Calculations on PbFCl-type SrIF with r2SCAN+rVV10 yield a computed band gap of 4.96 eV.

With PBEsol, we obtain for YSc2Ga2N5 (yttrium scandium gallium nitride) (R-3m, no. 166) a computed band gap of 0.88 eV.